First-principles data

Formula, Symmetry, Case, Method, Remark, Result
V2ZnC, R3m, -, DFT-r2SCAN, -, unscreened plasma energy of free electrons 2.08 eV; lowest plasmon 13.52 eV; sunlight absorbed by an opaque piece 45 %; daylight through a 10 nm film 21 %; width of hyperbolic range 0.00 eV; mean interband ε2 from 800 to 2500 nm 38
Sm3ReO7, No. 38, -, DFT-r2SCAN, 4f levels left out, energy above hull 29 meV/atom; density 8.25 g/cm³; net moment without 4f moments 0.00 μB per formula unit
Li2InPaBr8, No. 10, -, r2SCAN+SOC, -, valence spin splitting 0.00 meV; valence spin splitting coefficient α 0.00 eV Å; conduction spin splitting 0.00 meV; conduction spin splitting coefficient α 0.00 eV Å
rutile MnO2, -, -, r2SCAN+U, -, percent change of axes for 1 percent of volume (a) 0.37; percent change of axes for 1 percent of volume (c) 0.26
Ir3Pt, No. 166, -, DFT-r2SCAN, -, width of the hyperbolic range of photon energy 0.00 eV; chroma C* 1; lightness L* 90; redness a* 0.00; yellowness b* 1; least plasma energy over polarisations 7.25 eV
In2Ti8N9, No. 166, "neutral In vacancy (VIn), under indium-rich conditions", DFT-r2SCAN, -, formation energy 0.39 eV
BSeF, No. 160, -, r2SCAN and r2SCAN+rVV10, -, static dielectric constant 5.7
Ba2FeRuO6, No. 225, temperature: 600 K, r2SCAN+U, -, median free path (heat carriers) 6.3 nm; median speed (heat carriers) 3.1 km/s; median lifetime (heat carriers) 2.5 ps
orthorhombic NbB(010) grown on tetragonal Bi2O2Se(103), -, -, r2SCAN+rVV10, this method failed a lab check: work of separation, work of separation 2.87 J/m²
In7Te10, No. 155, temperature: 300 K, r2SCAN+rVV10, -, lattice thermal conductivity (a) 0.49 W/(m K); lattice thermal conductivity (b) 0.49 W/(m K); lattice thermal conductivity (c) 0.74 W/(m K)
MgHf3N4, No. 221, -, vdW-DF3-opt1, -, lowest optical phonon at the zone centre (negative if imaginary) 141.9 cm⁻¹
VNi15Sb4, No. 123, -, r2SCAN+SOC, -, "orbital moments (spins along c, V) -0.003 μB; orbital moments (spins along a, V) 0.000 μB"